DFT results

LaAu4Sn6 in I-42m, No. 121 by r2SCAN meta-GGA -> main component V_zz of the EFG tensor at La 11.1 ×10²¹ V/m², lanthanum electric field gradient (EFG) asymmetry parameter 0.00, absolute value of the nuclear quadrupole coupling constant of lanthanum 55.3 MHz, frequency of the uppermost La NQR line 11.8 MHz
Nb3SI4Cl3 in P3m1, No. 156 by r2SCAN+rVV10 -> main component V_zz of the EFG tensor at Nb -9.79 ×10²¹ V/m², niobium electric field gradient (EFG) asymmetry parameter 0.04, absolute value of the nuclear quadrupole coupling constant of niobium 75.7 MHz, frequency of the uppermost Nb NQR line 12.6 MHz, main component V_zz of the EFG tensor at S -2.82 ×10²¹ V/m², sulfur electric field gradient (EFG) asymmetry parameter 0.00
K2LiVCl6 in Fm-3m, No. 225 by r2SCAN+U -> main component V_zz of the EFG tensor at K 0.082 ×10²¹ V/m², potassium electric field gradient (EFG) asymmetry parameter 0.01, absolute value of the nuclear quadrupole coupling constant of potassium 0.120 MHz, frequency of the uppermost K NQR line 0.060 MHz, main component V_zz of the EFG tensor at Li 0.00 ×10²¹ V/m², main component V_zz of the EFG tensor at V 7.37 ×10²¹ V/m²
LaCoRuO6 in P312, No. 149 by r2SCAN+U -> main component V_zz of the EFG tensor at La -5.65 ×10²¹ V/m², lanthanum electric field gradient (EFG) asymmetry parameter 0.00, absolute value of the nuclear quadrupole coupling constant of lanthanum 28.1 MHz, frequency of the uppermost La NQR line 6.03 MHz, main component V_zz of the EFG tensor at Co 0.10 ×10²¹ V/m², cobalt electric field gradient (EFG) asymmetry parameter 0.00
TaMn2Pt9 in P4/mmm, No. 123 by r2SCAN meta-GGA -> main component V_zz of the EFG tensor at Ta -2.61 ×10²¹ V/m², tantalum electric field gradient (EFG) asymmetry parameter 0.00, absolute value of the nuclear quadrupole coupling constant of tantalum 200 MHz, frequency of the uppermost Ta NQR line 42.9 MHz, main component V_zz of the EFG tensor at Mn 0.43 ×10²¹ V/m², manganese electric field gradient (EFG) asymmetry parameter 0.00
Cs2Hg2ThI6 in C2/m, No. 12 by r2SCAN+rVV10 -> main component V_zz of the EFG tensor at Cs -3.07 ×10²¹ V/m², cesium electric field gradient (EFG) asymmetry parameter 0.49, absolute value of the nuclear quadrupole coupling constant of cesium 0.255 MHz, frequency of the uppermost Cs NQR line 0.053 MHz, main component V_zz of the EFG tensor at Th 9.36 ×10²¹ V/m², thorium electric field gradient (EFG) asymmetry parameter 0.72
Ba3Au2 in R-3c, No. 167 by r2SCAN meta-GGA -> main component V_zz of the EFG tensor at Ba 5.65 ×10²¹ V/m², barium electric field gradient (EFG) asymmetry parameter 0.49, absolute value of the nuclear quadrupole coupling constant of barium 32.3 MHz, frequency of the uppermost Ba NQR line 16.8 MHz
Sr3TiTaO7 in Imm2, No. 44 by r2SCAN+U -> main component V_zz of the EFG tensor at Ti -4.02 ×10²¹ V/m², titanium electric field gradient (EFG) asymmetry parameter 0.52, absolute value of the nuclear quadrupole coupling constant of titanium 24.0 MHz, frequency of the uppermost Ti NQR line 5.00 MHz, main component V_zz of the EFG tensor at Ta -5.21 ×10²¹ V/m², tantalum electric field gradient (EFG) asymmetry parameter 0.69
Tb5Sb3 in P63/mcm, No. 193 by r2SCAN+rVV10 -> main component V_zz of the EFG tensor at Sb 6.69 ×10²¹ V/m², antimony electric field gradient (EFG) asymmetry parameter 0.28, absolute value of the nuclear quadrupole coupling constant of antimony 87.9 MHz, frequency of the uppermost Sb NQR line 26.0 MHz
CsInGe in P4/nmm by r2SCAN meta-GGA -> main component V_zz of the EFG tensor at Cs 1.26 ×10²¹ V/m², cesium electric field gradient (EFG) asymmetry parameter 0.00, absolute value of the nuclear quadrupole coupling constant of cesium 0.105 MHz, frequency of the uppermost Cs NQR line 0.022 MHz, main component V_zz of the EFG tensor at In -4.48 ×10²¹ V/m², indium electric field gradient (EFG) asymmetry parameter 0.00
PaAsS4 in C2 by r2SCAN+rVV10 -> main component V_zz of the EFG tensor at Pa 31.9 ×10²¹ V/m², protactinium electric field gradient (EFG) asymmetry parameter 0.21, main component V_zz of the EFG tensor at As 11.9 ×10²¹ V/m², arsenic electric field gradient (EFG) asymmetry parameter 0.72, absolute value of the nuclear quadrupole coupling constant of arsenic 89.6 MHz, frequency of the uppermost As NQR line 48.5 MHz
Ti3Se in P42/n by r2SCAN meta-GGA -> main component V_zz of the EFG tensor at Se -2.31 ×10²¹ V/m², selenium electric field gradient (EFG) asymmetry parameter 0.84
Ca2AuAl in P21/m by r2SCAN meta-GGA -> main component V_zz of the EFG tensor at Al 0.44 ×10²¹ V/m², aluminum electric field gradient (EFG) asymmetry parameter 0.56, absolute value of the nuclear quadrupole coupling constant of aluminum 1.56 MHz, frequency of the uppermost Al NQR line 0.444 MHz
Pt2GeSi in Pmc21 by r2SCAN meta-GGA -> main component V_zz of the EFG tensor at Ge -6.75 ×10²¹ V/m², germanium electric field gradient (EFG) asymmetry parameter 0.92, absolute value of the nuclear quadrupole coupling constant of germanium 32.0 MHz, frequency of the uppermost Ge NQR line 4.94 MHz, main component V_zz of the EFG tensor at Si 3.84 ×10²¹ V/m², silicon electric field gradient (EFG) asymmetry parameter 0.89
PdCuGa4 in I4/mcm by r2SCAN meta-GGA -> main component V_zz of the EFG tensor at Pd -3.58 ×10²¹ V/m², palladium electric field gradient (EFG) asymmetry parameter 0.00, absolute value of the nuclear quadrupole coupling constant of palladium 57.1 MHz, frequency of the uppermost Pd NQR line 17.1 MHz, main component V_zz of the EFG tensor at Cu -4.54 ×10²¹ V/m², copper electric field gradient (EFG) asymmetry parameter 0.00
ScF3 in R-3c, No. 167 by r2SCAN meta-GGA -> main component V_zz of the EFG tensor at Sc -0.032 ×10²¹ V/m², scandium electric field gradient (EFG) asymmetry parameter 0.00, absolute value of the nuclear quadrupole coupling constant of scandium 0.173 MHz, frequency of the uppermost Sc NQR line 0.037 MHz, main component V_zz of the EFG tensor at F 5.69 ×10²¹ V/m², fluorine electric field gradient (EFG) asymmetry parameter 0.03